Simulation summary

crystal  space group  method  heat of formation [eV atom⁻¹]
MnAsO4·H2O  C2/c, No. 15  r²SCAN+U+rVV10  -1.51